formula & theory & remark & theoretical Eg including tail states [eV] \\
\hline
amorphous Si47Sr41Ta12 oxynitride with 18% N & DFT-HSE06 & a learned potential made the glass & 4.563 \\